crystal & space group & functional & result \\
\hline
Bi2 O4 Sr1 & R-3m, no. 166 & r2SCAN+rVV10 & unit cell volume (hexagonal axes, Z = 3) 400.9 Å³ \\
SbAs3Se6 & P21/m & r2SCAN+D3(BJ) & cell volume V (Z = 2) 510.0 Å³ \\
titanium digermanide & I4/mmm, no. 139 & r²SCAN & unit cell volume 96.42 Å³; number of formula units Z 2 \\
Ag10 Ge1 Si1 & Imm2, no. 44 & HSE06 & conventional cell volume 416.6 Å³; number of atoms in the cell 24 \\